First-principles data

Calculations on the point defect C_As in GaCdAsS [R3m] with HSE06 hybrid DFT yield a (0/-) thermodynamic transition level above the valence band edge of 0.04 eV and a (0/-) thermodynamic transition level below the conduction band edge of 1.35 eV.
With r2SCAN+rVV10 with HSE06 band edges, we obtain for the point defect V_Se in Cd4TeSe2S [I-42m] (remark: further charges may be stable) a (2+/0) thermodynamic transition level above the valence band edge of 0.86 eV and a (2+/0) thermodynamic transition level below the conduction band edge of 0.69 eV.
Calculations on the point defect Se_O in melt-quenched amorphous Hf33.33O66.67 (at.%) (mean of the individual site values) with HSE06 hybrid DFT (remark: this method failed its lab check; a learned potential made the glass) yield a (2+/0) thermodynamic transition level above the valence band edge of 2.49 eV and a (2+/0) thermodynamic transition level below the conduction band edge of 3.12 eV.
Calculations on the point defect Fe_Sn in SnBe2GeAs4 [I-4] with r2SCAN with HSE06 band edges (remark: further charges may be stable) yield a (-/2-) thermodynamic transition level above the valence band edge of 1.02 eV and a (-/2-) thermodynamic transition level below the conduction band edge of 0.28 eV.